r2SCAN predicts that marcasite FeTe2 (Pnnm) has a cell volume V (Z = 2) of 127.1 Å³ and a volume per atom of 21.19 Å³. MACE-MPA-0 (machine-learned potential) gives RuV7 (I4/mmm) a unit cell volume (16 atoms) of 215.3 Å³. MS2 gives L12 Al3Sc a volume of the unit cell (4 atoms) of 68.08 Å³. r²SCAN+rVV10 predicts that Ba2Sr2AsPH2 (P21) has a cell volume V of 442.1 Å³ and a number of atoms in the cell of 16.